DFT results

crystal  symmetry  theory  remark  result
TaVO4  Cmmm  DFT-PBE  -  magnetic moment per formula unit 2.00 μB
PdCrSbO6  P42nm  r2SCAN+U  -  total spin moment 0.00 μB per formula unit
Rb3Mn2InCl9  P-3m1  r2SCAN+U+rVV10  -  net moment 0.00 μB/formula unit
NdPdGa6  P4/mmm  DFT-PBEsol  another spin order may be lower  total magnetization 3.53 μB per formula unit
MgV2P2O10  C2/m  rev-vdW-DF2+U  other calculations of this phase find no net moment  total magnetization per formula unit 2.00 Bohr magnetons
GeP3  R-3m  DFT-PBE  -  net moment 0.00 μB/formula unit
MnNbCo4  F-43m  revTPSS  -  net moment 8.27 μB/formula unit
TiPt3S6Te2  P3m1  HSE06+D3(BJ)  -  magnetic moment 0.39 μB per formula unit
NiGa2Se4  I-42m  DFT-PBEsol  -  magnetic moment 0.00 μB/formula unit
orthorhombic BaVS3  Cmc21  DFT-PBE  -  magnetic moment 0.7 μB per formula unit
yavapaiite-type SrGe(PO4)2  C2/m  DFT-r2SCAN  -  total spin moment 0.00 μB/formula unit
BaPbMnO4  I4mm  HISS  -  net magnetic moment 0.00 μB per formula unit
Ba4Nb3O10  I4/mmm  DFT-r2SCAN  -  total magnetization 0.00 μB per formula unit
Ba2Ge2Se5  Pnma  r2SCAN+rVV10  -  magnetic moment 0.00 μB/formula unit
Na2TlAlS4  I-4  DFT-HSE06  -  magnetic moment 0.00 μB per formula unit
VMn4Ga3  P4/mmm  DFT-r2SCAN  -  net moment per formula unit 11.47 μB
KPtIr2O6  Cmmm  DFT-PBEsol  -  magnetic moment per formula unit 0.00 μB
LaAuAs2  P21/m  DFT-r2SCAN  -  magnetic moment per formula unit 0.00 μB
Nb3Cr3C2N4  P3m1  PBEsol+SOC  another spin order may be lower  magnetic moment 6.09 μB/formula unit
La4Ga6O15  Ima2  DFT-PBEsol  -  total spin moment 0.00 μB per formula unit
half-Heusler ScPdSb  F-43m  r2SCAN+rVV10  -  magnetic moment per formula unit 0.00 μB
Si2O3NH  I-42d  r2SCAN+rVV10  -  net magnetic moment 0.00 μB per formula unit
Zn3WN4  P63mc  DFT-r2SCAN  -  total magnetic moment per formula unit 0.00 μB
TlAuI2  I4/mcm  DFT-HSE06  -  total spin moment 0.00 μB per formula unit
KBCl4  Pnma  DFT-r2SCAN  -  total spin moment 0.00 μB per formula unit
BaMg2Ag4Ge2  P4/mmm  DFT-PBEsol  -  magnetic moment per formula unit 0.00 μB
SrCoZn2Al2  Pmma  DFT-PBE  -  total spin moment per formula unit 0.00 μB
ScCoNiH6  P-6m2  DFT-r2SCAN  -  total magnetization per formula unit 0.00 Bohr magnetons
YFe2SiC  Cmcm  DFT-r2SCAN  -  total magnetic moment per formula unit 0.00 μB
orthorhombic Pr2NiO4  Cmce  r2SCAN+U  4f moments left out  net magnetic moment 0.00 μB/formula unit
Ti2NbPd  P4/mmm  DFT-r2SCAN  -  magnetic moment per formula unit 0.00 μB
LiC6Br  P-6  r2SCAN+rVV10  -  net magnetic moment 0.00 μB per formula unit